Calculated properties

With BEEF-vdW, we obtain for Li₁₅Cu₈Si₆ [P3̄, No. 147] a formation enthalpy of -0.1 eV/atom. Calculations on Mn₂FeNi [P4mm, No. 99] with r2SCAN yield a theoretical band gap of 0.0 eV. With r2SCAN, we obtain for Sc₃Rh₄In [Im3̄m, No. 229] a crystal density of 8.39 g/cm³, a cohesive energy (E_coh) of 5.54 eV/atom and a total DOS at the Fermi energy of 0.234 per eV per atom. Calculations on ReSeS [F4̄3m, No. 216] with r2SCAN yield a crystal density of 8.66 g/cm³, an energy above the lowest-energy combination of other phases of 7 meV per atom and a cohesive energy (E_coh) of 4.91 eV/atom.